DFT results

We ran r2SCAN on Ba4ZrIr2O12 [No. 166] (remark: the magnetic order is undecided) and found that its total magnetic moment is 0.00 μB per formula unit.
When Na2LiTl3Cu2In2S10 [C2] is calculated with r2SCAN, the total magnetic moment is 0.00 μB per formula unit.
We ran r2SCAN+rVV10 on CsAgHg2I6 [No. 1] and found that its total magnetic moment is 0.00 μB per formula unit.
When EuTm2O4 [Pnma] is calculated with r2SCAN (remark: 4f moments left out; the magnetic order is undecided), the total magnetic moment is 0.00 μB per formula unit.
When Co2Ag2Cu3 [No. 107] is calculated with r2SCAN+rVV10 (remark: another spin order may be lower), the total magnetic moment is 3.66 μB per formula unit.
When BaCaMnTe3 [No. 62] is calculated with r2SCAN+rVV10, the total magnetic moment is 0.00 μB per formula unit.
When Rh2NiCu5 [No. 12] is calculated with PBEsol, the total magnetic moment is 0.48 μB per formula unit.
We ran r2SCAN on TmAlSi [No. 63] (remark: 4f moments left out) and found that its total magnetic moment is 0.00 μB per formula unit.
We ran r2SCAN on Rb2FeTe3O12 [No. 166] and found that its total magnetic moment is 0.00 μB per formula unit.
We ran r2SCAN on TaGaC [No. 156] and found that its total magnetic moment is 0.00 μB per formula unit.
When FeOF [No. 29] is calculated with r2SCAN+rVV10, the total magnetic moment is 0.00 μB per formula unit.
We ran RPBE on TiNbO4 [I-4m2] and found that its total magnetic moment is 0.58 μB per formula unit.
When Zn5In4N6 [R-3m] is calculated with r2SCAN, the total magnetic moment is 0.00 μB per formula unit.
When NaLiV2Cl6 [R3] is calculated with r2SCAN+U, the total magnetic moment is 0.00 μB per formula unit.
We ran r2SCAN on NaTl4 [No. 139] and found that its total magnetic moment is 0.00 μB per formula unit.
We ran r2SCAN on YB2C [No. 166] and found that its total magnetic moment is 0.00 μB per formula unit.
We ran LDA+SOC on IrRuPt2O8 [Immm] and found that its total magnetic moment is 0.08 μB per formula unit.
We ran r2SCAN on K2ZnNiO4 [No. 13] and found that its total magnetic moment is 0.00 μB per formula unit.
When GeTaN3 [R-3] is calculated with r2SCAN, the total magnetic moment is 0.00 μB per formula unit.
When Li3Au [No. 225] is calculated with PBE, the total magnetic moment is 0.00 μB per formula unit.
We ran HSE06 on CoSi [No. 62] (remark: other calculations of this phase find no net moment) and found that its total magnetic moment is 0.59 μB per formula unit.
We ran PBEsol+D3(BJ) on Li3CeBi2 [No. 164] (remark: other calculations of this phase find no net moment) and found that its total magnetic moment is 0.96 μB per formula unit.
When URh2Pb2 [No. 139] is calculated with PBEsol, the total magnetic moment is 0.00 μB per formula unit.
When Hg3Te2Cl2 [I213] is calculated with r2SCAN+rVV10, the total magnetic moment is 0.00 μB per formula unit.